Simulation summary

Sc₂GaN₃ (No. 11)
functional: r2SCAN meta-GGA
lowest ω_opt(Γ) (< 0 if imaginary): 103.5 cm-1
mean coefficient of linear thermal expansion at T = 300 K: 9.654 ppm/K
mean Gruneisen parameter ⟨γ⟩ (300 K): 2.106
heat capacity Cp at 300 K: 117.24 J/(mol K)
298.15 K entropy: 105.96 J/(mol K)